Simulation summary

At the LDA level, Cu3Al2 [#139] shows a unit cell volume (10 atoms) of 121.0 Å³ and a volume per atom of 12.10 Å³.
According to PET-OMat-S+D3(BJ) (machine-learned potential), Mg2CdCl6 [#12] has a cell volume of 417.5 Å³ and a number of atoms in the cell of 18.
At the PBEsol level, Li13Sn5 [#164] shows a unit cell volume (18 atoms) of 315.3 Å³.
According to r2SCAN+rVV10, η-Hf3N2 has a volume of the unit cell (hexagonal axes) of 206.4 Å³ and a number of formula units Z of 3.
According to PBEsol, spinel CoCr2O4 [Fd-3m] has a volume of the unit cell (Z = 8) of 558.5 Å³ and a volume per atom of 9.974 Å³.
According to BLYP, Cu4SeO [P-43m] has a unit cell volume (6 atoms) of 114.5 Å³.
According to PET-MAD-S 1.6 (machine-learned potential), LiAsF6 [#148] has a cell volume V (hexagonal axes, Z = 3) of 276.3 Å³.
At the optPBE-vdW level, B2 CoHf [#221] (remark: not the ground state) shows a volume of the conventional unit cell of 31.34 Å³ and a number of formula units Z of 1.